Calculated properties

CuZnSi2O6 in P3m1 by r2SCAN -> unit cell volume (10 atoms) 94.62 Å³, volume per atom 9.462 Å³
DyGdRb2O4 in P-3m1, #164 by r2SCAN -> unit cell volume 138.7 Å³, number of atoms in the cell 8
Pd2ZrAg in P63/mmc, #194 by r2SCAN -> unit cell volume (Z = 2) 143.3 Å³
Hf2ZrGa3Al6 in Fmmm by PBEsol -> unit cell volume 814.2 Å³, number of formula units Z 4
CoPtIr2Si4 in Pm by LDA -> unit cell volume 107.3 Å³, number of formula units Z 1
Zn4AuBa5 in P4/mmm, #123 by HSE06 -> unit cell volume 345.5 Å³, number of atoms in the cell 10
Hf2TaWC4 in I4/mmm by r2SCAN -> unit cell volume 183.6 Å³, number of atoms in the cell 16
In3Ga2Al2Sb7 in I-4m2 by vdW-DF3-opt1 -> unit cell volume (Z = 2) 880.4 Å³
TiHg6P4Cl7 in Pa-3, #205 by r2SCAN -> unit cell volume 1670 Å³, number of formula units Z 4
Y3Ru2Cu in P4/mmm by r2SCAN -> unit cell volume (6 atoms) 120.2 Å³
AlGa2ZnGeN5 in P1, #1 by r2SCAN -> unit cell volume 223.4 Å³, number of atoms in the cell 20
Pt (platinum) in Fm-3m, #225 by SCAN -> unit cell volume 59.15 Å³, number of atoms in the cell 4
wurtzite cadmium sulfide in P63mc, #186 by SevenNet-0+D3(BJ) (machine-learned potential) -> unit cell volume (4 atoms) 101.3 Å³
Bi6Au5ReSb6 in P-3, #147 by r2SCAN -> unit cell volume 950.0 Å³, number of formula units Z 2
Pd2Si (palladium silicide) in Fm-3m, #225 by optB86b-vdW -> unit cell volume (12 atoms) 184.9 Å³, volume per atom 15.41 Å³
2H-NbSe2 in P63/mmc by GFN1-xTB (tight binding) (remark: doubtful: a label or description may not fit the structure that was computed) -> unit cell volume 106.8 Å³, number of formula units Z 2